Simulation summary

VNi4Ga [P63mc] by PBE => volume of the conventional unit cell 144.1 Å³, number of formula units Z 2, volume per atom 12.01 Å³
ThB2O5 [P21/c] by r2SCAN => unit cell volume 323.8 Å³, number of formula units Z 4
IrPtNiAl3 [P4mm] by r2SCAN => conventional cell volume 79.21 Å³, number of atoms in the cell 6
Mg2BeTe2Se [Cm] by PET-OMAD-S (machine-learned potential) => unit cell volume (Z = 4) 649.2 Å³
Cu3Ta7O19 (copper tantalum oxide) [P6_3/m] by r2SCANh => unit cell volume 675.1 Å³, number of formula units Z 2
Fe-Cu compound Fe3Cu [Pm-3m] by r2SCAN (remark: doubtful) => conventional cell volume (4 atoms) 47.48 Å³
AuTaWTe5 [P-1] by r2SCAN+rVV10 => cell volume 1255 Å³, number of atoms in the cell 48
Ti-Ga compound Ti3Ga [P4/mmm] by PBEsol (remark: doubtful: it relaxed to a cell whose proportions differ from the given one's by over 8%) => unit cell volume 64.11 Å³, number of formula units Z 1
LaAg2Al2 [I4/mmm] by LDA => unit cell volume (Z = 2) 203.5 Å³
In-Sn-Pb compound In8SnPb [C2/m] by HSE06 => unit cell volume (Z = 2) 545.8 Å³
Al4Ga2As5P [P3m1] by GFN1-xTB (tight binding) => volume of the unit cell 266.9 Å³, number of atoms in the cell 12
HfPtSi (hafnium platinum silicide) [Pnma] by MACE-MPA-0 (machine-learned potential) => cell volume V 195.1 Å³, number of formula units Z 4, volume per atom 16.26 Å³
SiGe [Pmna] by Tersoff (force field) => volume of the unit cell 170.2 Å³, number of formula units Z 4, volume per atom 21.27 Å³
HgAl2C2 (mercury aluminum carbide) [P-3m1] by PET-OMat-S (machine-learned potential) => volume of the conventional unit cell 68.34 Å³, number of atoms in the cell 5, volume per atom 13.67 Å³
CaV2O6 (calcium vanadium oxide) [R-3] by r2SCAN => conventional cell volume (hexagonal axes, 27 atoms) 366.7 Å³
LuCu5 [P6/mmm] by PET-OMat-S (machine-learned potential) => volume of the conventional unit cell 86.96 Å³, number of atoms in the cell 6, volume per atom 14.49 Å³